r²SCAN, for the best-conducting or the mean polarisation predicts that PrCu2In (space group Fm-3m) (remark: above a zero of ε1 at 1.33 eV that is too damped to count) has a lowest plasmon resonance energy (max-conductivity or avg. polarization) of 12.34 eV.
r²SCAN, for the best-conducting or the mean polarisation gives NiAs-type NiBi a lowest plasmon resonance energy (max-conductivity or avg. polarization) of 15.91 eV.